Computed values

Compound & Symmetry & System & Method & Remark & Result & observed \\
\hline
LiBGeO4 & I-4, no. 82 & - & r2SCAN+D3(BJ) & doubtful & hole eff. mass (directional harmonic avg.) 3.733 m0 & - \\
Lu6CaRb7F27 & R3, no. 146 & - & DFT-r2SCAN & - & high-frequency relative permittivity 2.13; lowest optical phonon frequency at Γ 15 cm-1; maximum phonon frequency ω_max at Γ (with NAC) 533 cm-1 & - \\
HgF2 & Fm-3m & - & DFT (LDA) & - & polycrystalline shear modulus in the Voigt-Reuss-Hill approximation 18.93 GPa; VRH Young's modulus 53.94 GPa; elastic tensor component C11 171.2 GPa; elastic tensor component C12 94.00 GPa; elastic tensor component C44 11.23 GPa & - \\
InSb & P4/nmm, no. 129 & 2D form, thickness of 4 layers & PBE+D3(BJ) & - & cleavage energy Ecl 0.87 J m-2 & - \\
MnCsAs & P4/nmm, no. 129 & - & r2SCAN+rVV10 & - & degree of spin polarisation of a current flowing in the best direction 0.0 %; largest altermagnetic band splitting 0.00 eV; mean altermagnetic band splitting 0.000 eV & - \\
Li2SnO6H6 & P-3, no. 147 & - & r2SCAN+rVV10 & - & ΔHf -1.50 eV atom⁻¹ & - \\
CsMo2O13P3 & P2/c, no. 13 & - & r2SCAN+U & - & magnetization M 0.00 Bohr magnetons per atom & - \\
zinc-blende ZnSe & F-43m & +2% uniaxial strain along [111] & DFT-PBEsol & - & a-axis length 5.650 angstrom; density ρ 5.317 g/cc; nearest-neighbor distance averaged over all atoms 2.443 angstrom; shortest Se nearest-neighbour distance 2.443 angstrom; maximum first-shell bond length around selenium 2.459 angstrom; average transverse strain -0.468 % & unstrained ZnSe (cubic, F-43m): a = 5.668 Å (300 K); unstrained ZnSe (zincblende, F-43m): density 5.27 g/cm³ \\
PbCdAs4P10 & Pnma, no. 62 & - & DFT-r2SCAN & - & magnetization M 0.00 Bohr magnetons per atom & - \\
Pt4Y5 & Pnma, no. 62 & - & DFT-r2SCAN & - & density ρ 9.79 g/cc; decomposition energy ΔEd (compound minus competing phases) 9 meV per atom; cohesive energy (E_coh) 6.04 eV atom⁻¹; DOS at EF 0.71 per eV per atom & - \\
barium monoferrite (Fe2BaS4) & - & - & r2SCAN+rVV10 & - & m*_DOS,e 7.55 m0; lightest principal electron mass 2.66 m0; effective electron mass mn* in the direction of largest mass 3.20 m0; energy of the next band above the CBM at the same k-point, relative to the CBM 0.22 eV; valence-band DOS effective mass 6.90 m0; effective hole mass mh* along the direction of smallest mass 0.78 m0 & - \\
Co2HfSi2 & I4/mmm, no. 139 & kelvin: 600 & PBEsol+DMFT at 600 K & - & minimum of the magnetic-ion character at the VBM and at the CBM (DMFT, 0 if gapless or if the gap is set by a wide band) 0.0 % & - \\
Li2Zr5S8 & C2/m & - & r2SCAN, for the best-conducting or the mean polarisation & - & lowest plasmon energy for the most conductive or the average polarisation 2.21 eV & - \\
CsSb & P212121 & - & DFT-HSE06 & - & theoretical smallest direct gap 1.11 eV & band gap 0.8 eV \\
Al3PSb2 & Imm2, no. 44 & - & PET-OMAD-S (machine-learned potential) & - & volume 25.8 Å^3/atom & - \\
Mn2BaSbO6 & P1, no. 1 & - & DFT-r2SCAN & - & volume 12.6 Å^3/atom & - \\